According to r2SCAN, Pd14AuTe (Amm2) has a worst-axis ρ_0λ of 19.4 ×10⁻¹⁶ Ω m² and a spin polarization of the current of -8 %.
At the r2SCAN level, Ba3Pt3Sn (Cmcm) shows a worst-axis ρ_0λ of 90.4 ×10⁻¹⁶ Ω m².
At the r2SCAN level, LaMgPtAl (Cmc21) shows a worst-axis ρ_0λ of 27.4 ×10⁻¹⁶ Ω m².
According to r2SCAN, Ba3Ga4Ge4 (C2/m) has a worst-axis ρ_0λ of 52.4 ×10⁻¹⁶ Ω m².
At the r2SCAN level, YbAs2O6 (P-31m) shows a worst-axis ρ_0λ of 116 ×10⁻¹⁶ Ω m².
According to r2SCAN, TiCo5Ga4 (P4/mmm) has a worst-axis ρ_0λ of 644 ×10⁻¹⁶ Ω m².
According to r²SCAN+rVV10, La5Se7 (C2/m) has a worst-axis ρ_0λ of 284 ×10⁻¹⁶ Ω m².
At the r2SCAN level, Mg2Rh5AuB2 (P4/mbm) shows a worst-axis ρ_0λ of 40.5 ×10⁻¹⁶ Ω m².
According to r2SCAN, Ca2IrSi3 (Fmmm) has a worst-axis ρ_0λ of 74.5 ×10⁻¹⁶ Ω m².
According to r2SCAN, ZrTiNi2 (R-3m) has a worst-axis ρ_0λ of 20.7 ×10⁻¹⁶ Ω m².
According to r2SCAN, V2Co2Pd (P4/mbm) has a worst-axis ρ_0λ of 25.9 ×10⁻¹⁶ Ω m².
According to r2SCAN, ZrNb5C4 (C2/m) has a worst-axis ρ_0λ of 28.9 ×10⁻¹⁶ Ω m².
At the r2SCAN level, MgPtAl (Pnma) shows a worst-axis ρ_0λ of 15.0 ×10⁻¹⁶ Ω m².
According to r2SCAN, Ta2CuAu (Pmm2) has a worst-axis ρ_0λ of 23.4 ×10⁻¹⁶ Ω m².
At the r2SCAN level, La2Ni3P (Fmmm) shows a worst-axis ρ_0λ of 31.0 ×10⁻¹⁶ Ω m².
According to r2SCAN, Zr3Ti3SiAs2 (P-62m) has a worst-axis ρ_0λ of 44.5 ×10⁻¹⁶ Ω m².